Crystal  Space group  System  Method  Result
YCuGa  C2/m, monoclinic  -  HSE06  θ_D from the mean sound velocity 334.7 K
CsPbPSe4  Pnma, orthorhombic  -  r²SCAN+rVV10  energy offset between the first and second valence bands 0.00 eV
BaMg2Ir  Cmcm, orthorhombic  193Ir Mössbauer parameters  r2SCAN  Ir Mössbauer isomer shift with respect to iridium metal 1.48 mm/s
TaCuGa2  P4/mmm  -  RPA on RPBE's orbitals, for r²SCAN's lowest face  γ_RPA 1.83 J m⁻²